First-principles data

[PBEsol] Ti3MoCuNi (space group I4/mmm, #139): density of states within about 0.4 eV of the Fermi level = 1.088 states/eV per atom
[PBEsol] Ca2Ti2S5O (space group Fmm2, #42): density of states within about 0.4 eV of the Fermi level = 0.200 states/eV per atom
[r2SCAN] half-Heusler MgCuSb: density of states within about 0.4 eV of the Fermi level = 0.097 states/eV per atom, shear modulus (Hill average) = 44.72 GPa, Young's modulus (Hill average) = 112.0 GPa, elastic constant C11 = 118.6 GPa, elastic constant C12 = 53.68 GPa, elastic constant C44 = 55.44 GPa
[PBEsol] Y2SbTe (space group C2/m, #12): density of states within about 0.4 eV of the Fermi level = 0.394 states/eV per atom
[LDA] A15 V3Sn: density of states within about 0.4 eV of the Fermi level = 1.421 states/eV per atom
[PBEsol] Ti4Mn2Rh4Au2Al3Ga (space group Fmm2, #42), uniaxially strained by -3% along [010]: density of states within about 0.4 eV of the Fermi level = 0.477 states/eV per atom, uniaxial stress, positive in tension = -4.561 GPa
[MS-B86bl] FeAl6 (space group Cmcm), Ni substituting for Fe, 1 in 4: density of states within about 0.4 eV of the Fermi level = 0.376 states/eV per atom
[OFR2] VSi2 (space group I4/mmm, #139), neutral H_i, 27 atoms per supercell: density of states within about 0.4 eV of the Fermi level = 0.394 states/eV per atom
[SOGGA11] InSnBi (space group Cm, #8): density of states within about 0.4 eV of the Fermi level = 0.544 states/eV per atom
[AM05] In3GaSb2As6 (space group P3m1), on the lattice of In3GaAl2As6: density of states within about 0.4 eV of the Fermi level = 0.291 states/eV per atom
[LDA] Ba2Pd4AuGe3 (space group P-4m2, #115), neutral Pd_Ge (4-fold site), 30 atoms per supercell: density of states within about 0.4 eV of the Fermi level = 0.507 states/eV per atom
[PBEsol] Ta2Mo (space group I4/mmm, #139): density of states within about 0.4 eV of the Fermi level = 0.920 states/eV per atom